Calculated properties

HfSn2GeO8 (space group Cm, #8), neutral O vacancy (site 1 of 8), relative to the pure elements, supercell of 36 atoms | DFT (LDA) (remark: doubtful: it includes the strain energy of another functional's geometry) | defect formation energy: 4.52 eV
Ag2SnTeS2 (space group Imm2, #44), neutral Te vacancy, Te-rich | r2SCAN+rVV10 | defect formation energy: 1.62 eV